Calculated properties

With r²SCAN, we obtain for BaO (P-6m2, no. 187) a volume of the unit cell of 41.04 Å³, a number of formula units Z of 1 and a volume per atom of 20.52 Å³.
Calculations on Zr2Hf3TiO2 (Imm2, no. 44) with GGA-PBEsol yield a unit-cell volume of 260.8 Å³ and a number of atoms in the cell of 16.
Calculations on LuNi2Bi (Fm-3m, no. 225) with r²SCAN yield a volume of the unit cell of 271.5 Å³ and a number of formula units Z of 4.
Calculations on Ni3Al3Ga (R-3m) with GGA-PBEsol yield a cell volume V (hexagonal axes, 21 atoms) of 275.1 Å³ and a volume per atom of 13.10 Å³.
With rSCAN, we obtain for B1 NbC a unit-cell volume (8 atoms) of 89.14 Å³.
With r2SCAN+U+rVV10, we obtain for CuNb3O8 (P21/m) a unit-cell volume of 360.5 Å³, a number of atoms in the cell of 24 and a volume per atom of 15.02 Å³.
Calculations on K4ZnAs2 (R-3m, no. 166) with r2SCAN+rVV10 yield a unit-cell volume (hexagonal axes, Z = 3) of 748.6 Å³.
With SevenNet-l3i5+D3(BJ) (machine-learned potential), we obtain for ThOI2 (R3m, no. 160) a unit-cell volume (hexagonal axes) of 339.3 Å³ and a number of formula units Z of 3.
With r2SCAN+rVV10, we obtain for NaYPo2 (R-3m, no. 166) a conventional cell volume (hexagonal axes, 12 atoms) of 400.3 Å³.
With r2SCAN+D3(BJ)-ATM, we obtain for Ti2Nb3N5 (C2/m, no. 12) a volume of the conventional unit cell (20 atoms) of 203.6 Å³ and a volume per atom of 10.18 Å³.
With PET-OMAD-S (machine-learned potential), we obtain for Rb2ZnGeSe4 (I-42m, no. 121) a cell volume (16 atoms) of 436.0 Å³.
Calculations on Sc4GaAlN2 (P-6m2, no. 187) with r²SCAN yield a unit cell volume of 127.5 Å³ and a number of formula units Z of 1.
Calculations on Ir3Pd2Ni3Si4 (Pm, no. 6) with GGA-PBE yield a cell volume of 157.7 Å³ and a number of atoms in the cell of 12.
Calculations on Cu2InCl6 (C2/c, no. 15) with r2SCAN+U+rVV10 yield a unit cell volume (Z = 4) of 837.0 Å³ and a volume per atom of 23.25 Å³.
Calculations on half-Heusler LiAlSi with GGA-PBEsol yield a unit cell volume (Z = 4) of 205.4 Å³.
With r2SCAN+rVV10, we obtain for MgGa2GeN4 (I-42m, no. 121) a unit cell volume of 183.4 Å³ and a number of atoms in the cell of 16.
With GGA-PBEsol, we obtain for SrRhSn (P4/nmm, no. 129) a unit cell volume of 150.1 Å³ and a number of atoms in the cell of 6.
Calculations on K2Sn2TeSe5 (P1, no. 1) with r²SCAN yield a unit cell volume of 344.2 Å³ and a number of atoms in the cell of 10.
With N12, we obtain for Nb4GeSiN2 (P-6m2, no. 187) a volume of the unit cell of 107.8 Å³, a number of formula units Z of 1 and a volume per atom of 13.48 Å³.
Calculations on Rh (R-3m) with PET-MAD-S 1.6 (machine-learned potential) yield a unit-cell volume (hexagonal axes, 9 atoms) of 124.2 Å³.
With GGA-PBE, we obtain for Ga2AsSb (P3m1, no. 156) a unit cell volume of 107.6 Å³ and a number of formula units Z of 1.
With GGA-PBEsol, we obtain for FeAsSe (P21/c) a cell volume V of 184.4 Å³ and a number of atoms in the cell of 12.
With LDA, we obtain for Sb2Se3 (C2/m, no. 12) a cell volume V (20 atoms) of 511.8 Å³ and a volume per atom of 25.59 Å³.
Calculations on BaSnNb2O8 (C2/m, no. 12) with HSE yield a conventional cell volume of 424.3 Å³ and a number of formula units Z of 2.
With SevenNet-0 (machine-learned potential), we obtain for BaSiSb2O8 (C2/m, no. 12) a volume of the conventional unit cell (24 atoms) of 370.6 Å³.
Calculations on Co2Sn3 (P-3m1) with AM05 yield a unit-cell volume (Z = 1) of 86.17 Å³.
Calculations on Rb3CuF5 (P4/mbm) with r2SCAN+U yield a unit cell volume of 342.7 Å³ and a number of atoms in the cell of 18.
Calculations on Ba4CuO5 (I4/m) with GGA-PBEsol yield a conventional cell volume (Z = 2) of 367.2 Å³.
Calculations on monoclinic Nb6C5 with GGA-PBE yield a volume of the unit cell of 268.1 Å³ and a number of formula units Z of 2.
Calculations on PtZnIn2 (P63/mmc, no. 194) with GGA-PBEsol yield a conventional cell volume (Z = 2) of 152.3 Å³.
With r2SCAN+rVV10, we obtain for Ta6BSi2 (P-62m, no. 189) a unit cell volume (9 atoms) of 137.1 Å³ and a volume per atom of 15.24 Å³.
Calculations on B2 LuIr with LDA yield a unit cell volume of 35.36 Å³ and a number of atoms in the cell of 2.